When orthorhombic AuCaP (Pnma, orthorhombic) is calculated with r²SCAN, the CBM effective mass is 0.31 m_e.
When CsRb2Mg12As9 (Cmmm) is calculated with r²SCAN, the CBM effective mass is 0.37 m_e.